Zn4SSe2Te (space group P-4m2) by PBEsol → cell volume V (8 atoms) 183.0 Å³
Fe-Ni compound Fe3Ni5 (space group No. 123) by EAM (force field) → cell volume V 89.54 Å³, number of atoms in the cell 8, volume per atom 11.19 Å³
Ga3N2Sb (space group No. 8) by PBEsol → cell volume V (24 atoms) 384.6 Å³
IrSiTe (space group No. 14) by r²SCAN+rVV10 → cell volume V 231.6 Å³, number of atoms in the cell 12
niobium iron cobalt silicide NbFeCoSi (space group No. 216) by PBEsol → cell volume V 196.2 Å³, number of formula units Z 4
strontium gold phosphide SrAuP (space group No. 194) by r2SCAN → cell volume V (6 atoms) 138.9 Å³, volume per atom 23.14 Å³
CdHg5S5Se (space group No. 156) by Stillinger-Weber (force field) → cell volume V (Z = 1) 306.6 Å³
Zr-Ru-Ir-Sn compound Zr3RuIr2Sn3 (space group No. 119) by r2SCAN → cell volume V (Z = 2) 385.4 Å³, volume per atom 21.41 Å³
HfGeSi4N8 (space group No. 82) by MACE-MPA-0 (machine-learned potential) → cell volume V (Z = 2) 307.6 Å³
C13H9N3O2 (space group P21) by r²SCAN+rVV10 → cell volume V 509.2 Å³, number of formula units Z 2
TiVO4 (space group Pc) by PET-OMat-S (machine-learned potential) → cell volume V (12 atoms) 126.6 Å³
Nb-Ni-Pt compound NbNiPt (space group No. 59) by PBEsol → cell volume V 170.1 Å³, number of formula units Z 4